Zn4CoO5(11-20) surface (P3m1), top layer Zn4CoO5, then Zn4CoO5, pattern: 2 of 2 that end so
functional: r2SCAN+U
outer atoms move out from slab middle (O): 0.00 Å
outer atoms move out from slab middle (Zn): -0.24 Å
outer atoms move out from slab middle (Co): -0.18 Å

Ba2SiSe4 (P21/m), (011) surface, ending in Ba over 2 Se
functional: r2SCAN+rVV10
outer atoms move out from slab middle (Ba): -0.38 Å

Mg2GaPN4 (Pmn21), (010) surface, ending in 2 Mg over 2 N
functional: r²SCAN
outer atoms move out from slab middle (Mg): -0.18 Å

Sn3Se4(01-18) surface (R-3m), top layer half a layer of SnSe2, then Se
functional: r2SCAN+rVV10
outer atoms move out from slab middle (Sn): 0.06 Å

Nd2Mn3Sb4S12(-131) surface (P-1), top layer S, then NdSb
functional: r²SCAN
outer atoms move out from slab middle (S): 0.07 Å

TmCd2(10-11) surface (P6/mmm), top layer Cd, then Tm
functional: r²SCAN
outer atoms move out from slab middle (Cd): -0.15 Å

Cs3SbS4·H2O (P21/c), (100) surface, ending in S over Cs
functional: r2SCAN+rVV10
outer atoms move out from slab middle (S): 0.08 Å

In3AsP2 (Cc), (010) surface, ending in In2AsP over In2P2
functional: r2SCAN+rVV10
outer atoms move out from slab middle (In): -0.45 Å
outer atoms move out from slab middle (As): 0.29 Å
outer atoms move out from slab middle (P): 0.21 Å